Computed values

Calculations on Mn3ZrS5 (C2/m) with r2SCAN+rVV10 yield a ρ_calc of 4.32 g/cm3, a signed distance to the hull of all other phases (positive above) of 13 meV atom⁻¹ and an atomization energy per atom of 4.85 eV/atom.
Calculations on CaMg6Ga (Amm2) with DFT-r2SCAN (remark: elastically unstable) yield a ρ_calc of 2.27 g/cm3.
With DFT-r2SCAN, we obtain for Ag2RhHfO5 (P21) a ρ_calc of 8.36 g/cm3, a signed distance to the hull of all other phases (positive above) of 67 meV atom⁻¹, an atomization energy per atom of 5.10 eV/atom and a DOS at the Fermi level of 0.12 per eV per atom.
With r2SCAN+rVV10, we obtain for silver antimony telluride (AgSbTe2) (R3m) a ρ_calc of 6.40 g/cm3, a signed distance to the hull of all other phases (positive above) of 66 meV atom⁻¹ and an atomization energy per atom of 2.79 eV/atom. Experimentally, AgSbTe2 (Fm-3m) has a density of 7.12 g/cm³ (X-ray density).
Calculations on a-Nb2O5–Al2O3 (63 mol% Nb2O5, 37 mol% Al2O3) with r2SCAN+rVV10 (remark: a learned potential made the glass) yield a volumetric mass density of 4.109 g/cm3, an elastic modulus (E) of 93.533 GPa, a ⟨CN_cation⟩ of 5.193, a bond length averaged over all bonds of 1.910 Å and a formation energy per atom (E_form) of -2.952 eV/atom.
Calculations on AgBi2Cu3O7 (P2/m) with DFT-HSE06 yield a ρ_calc of 7.92 g/cm3 and a signed distance to the hull of all other phases (positive above) of 152 meV atom⁻¹.
Calculations on Co44Fe38Ta11Zr7 metallic glass (at.%) with DFT-r2SCAN (remark: a learned potential made the glass; some cells are partly ordered) yield a density d of 9.49 g/cm3.
Calculations on Cu3O2 (R-3m) with DFT-r2SCAN yield a ρ_calc of 5.89 g/cm3, a signed distance to the hull of all other phases (positive above) of 129 meV atom⁻¹, an atomization energy per atom of 3.96 eV/atom and a DOS at the Fermi level of 0.19 per eV per atom.
With DFT-r2SCAN, we obtain for LiTa2H6 (R-3m) a ρ_calc of 9.09 g/cm3, a signed distance to the hull of all other phases (positive above) of -4 meV atom⁻¹, an atomization energy per atom of 3.72 eV/atom and a DOS at the Fermi level of 0.27 per eV per atom.
Calculations on LaTa2NbN6 (Cm) with DFT-r2SCAN yield a ρ_calc of 8.51 g/cm3, a signed distance to the hull of all other phases (positive above) of 7 meV atom⁻¹ and an atomization energy per atom of 6.84 eV/atom.
With r2SCAN+rVV10, we obtain for a-Ga2O3–SiO2–WO3 (35.1 mol% Ga2O3, 37.8 mol% SiO2, 27 mol% WO3) (remark: a learned potential made the glass; the cells have voids) a density d of 4.26 g/cm3.
With a learned potential, we obtain for a-Ge15Sb19Te66 (at.%) a volumetric mass density of 5.739 g/cm3, a number density of atoms of 29.230 atoms/nm³ and an average coordination of 2.922.